monoclinic Al₄As₄GaInP₂ [Cm, monoclinic] by PET-OMat-S (machine-learned potential) → unit cell volume (Z = 2) 563.9 Å³, volume per atom 23.50 Å³
RbScSiO4 [I-4] by r2SCAN → volume of the unit cell 265.2 Å³, number of formula units Z 2
trigonal PtRu₃ [P3̄m1, trigonal] by r2SCAN → cell volume 558.0 Å³, number of formula units Z 10, volume per atom 13.95 Å³
tetragonal magnesium boron nitride [P4/mmm, tetragonal] by PBEsol → cell volume V 74.72 Å³, number of formula units Z 1, volume per atom 10.67 Å³
triclinic AuHf₆Mo₁₁O₄₈ [P1, triclinic] by r2SCAN+rVV10 → unit-cell volume (Z = 1) 977.5 Å³
Hf2Mn3Al [P63/mmc] by PBE → cell volume V (12 atoms) 175.6 Å³
rock-salt LaP [Fm-3m] by PBE → volume of the unit cell 221.6 Å³, number of atoms in the cell 8
monoclinic AuH₂NaS₂ [Pm, monoclinic] by rev-vdW-DF2 → unit cell volume (Z = 1) 104.3 Å³
BaBAsO5 [P3121] by r2SCAN → unit cell volume (24 atoms) 330.7 Å³
MgCdO2 [R-3m] by PET-MAD-S 1.6 (machine-learned potential) → cell volume (hexagonal axes, 12 atoms) 134.0 Å³, volume per atom 11.16 Å³
tetragonal GaMn₃Ni₄ [I4/mmm, tetragonal] by r2SCAN → cell volume V 195.5 Å³, number of atoms in the cell 16
orthorhombic Ag₂In₉Na₃ [Immm, orthorhombic] by r2SCAN → volume of the unit cell 694.7 Å³, number of atoms in the cell 28